First-principles data

clinopyroxene ZnSiO3 [C2/c] / r²SCAN+U, scaled to measurement / energy of Mn²⁺'s emission from r2SCAN+U 1.83 eV
rhombohedral MgZrB2O6 [R-3] / r²SCAN+U, scaled to measurement / energy of Mn²⁺'s emission from r2SCAN+U 1.92 eV
farringtonite Mg3(PO4)2 [P21/c] / r²SCAN+U, scaled to measurement / energy of Mn²⁺'s emission from r2SCAN+U 1.96 eV
talc (Mg3Si4O12H2) [P-1] / r²SCAN+U, scaled to measurement / energy of Mn²⁺'s emission from r2SCAN+U 1.62 eV
1:2 ordered perovskite Ta2MgBa3O9 / r²SCAN+U, scaled to measurement / energy of Mn²⁺'s emission from r2SCAN+U 1.75 eV